Simulation summary

HfY2N3 in #71 by DFT-r2SCAN -> volume of the conventional unit cell 160.9 Å³, number of formula units Z 2